Simulation summary

Formula, Space group, Case, Functional, Result
orthorhombic ZnLi2GeO4, Pmn21, "neutral Li vacancy defect (Vac_Li), simulation box of 32 atoms", DD-r²SCANH, calculated widest gap near the Fermi level 4.075 eV; calculated gap between filled and empty levels 2.163 eV; net spin moment of the cell 1 μB; largest spin moment on one atom 0.719 μB
orthorhombic SrSbO2Cl, Cmcm, at 600 kelvin, r²SCAN, frequency below which heat is carried in 100 nm grains (50%) 75 cm-1; frequency below which heat is carried in 100 nm grains (90%) 406 cm-1
orthorhombic Al2Ca3Si2, Immm, -, HSE06 + SOC, undoped Seebeck coefficient (300 K) 0 μV/K; undoped Seebeck coefficient (600 K) -1 μV/K; undoped Seebeck coefficient (900 K) -2 μV/K
tetragonal SnCrAsO6, P42nm, -, r²SCAN+U, field gradient Vzz (As) -2.19 ×10²¹ V/m²; field gradient's asymmetry (As) 0.84; quadrupole coupling size (As) 16.5 MHz; highest NQR line (As) 9.16 MHz
tetragonal BiSn3Pt4Sr2, P-4m2, -, r²SCAN, states at Fermi level with spin-orbit coupling 0.45 per eV per atom
MgO, -, "interstitial Li (Li_i), growth conditions most conducive to defect formation", r²SCAN with HSE06 band edges, formation energy with Fermi level at valence band top (charge +1) -1.23 eV; formation energy with Fermi level at valence band top (charge 0) 5.26 eV
CoNiPt2, P-6m2, -, MACE-MPA-0 (machine-learned potential), bulk modulus 219 GPa
tetragonal AuRb2I, P4/mmm, -, GGA-PBEsol, lowest optical phonon at the zone centre (negative if imaginary) 37.11 cm⁻¹; mean electronic relative permittivity 4.336; long-wavelength refractive index (mean over directions) 2.082; birefringence (extraordinary less ordinary index) -0.026
trigonal WSeS, P-3m1, "F-for-S substitution (F_S), growth conditions most conducive to defect formation", r²SCAN+rVV10 with HSE06 band edges, formation energy with Fermi level in mid gap 1.96 eV
UFe4Al8, I4/mmm, -, r²SCAN, unscreened plasma energy of free electrons 2.45 eV; lowest plasmon 17.24 eV; plasmonic quality −ε1/ε2 at 633 nm 0.01; sunlight absorbed by an opaque piece 43 %; daylight through a 10 nm film 22 %; mean interband ε2 from 800 to 2500 nm 40
hexagonal Ga3RhNi2Zr3, P-62m, -, r²SCAN, "electrons per atom (filled shells, Zr 4d) 3.0; band centre from the Fermi level (filled shells, Zr 4d) -2.36 eV; electrons per atom (filled shells, Ni 3d) 8.8; band centre from the Fermi level (filled shells, Ni 3d) -2.31 eV; electrons per atom (filled shells, Rh 4d) 8.3; band centre from the Fermi level (filled shells, Rh 4d) -2.81 eV"
monoclinic NpCsI4, C2/c, -, r²SCAN+U, volume 53.2 Å³ per atom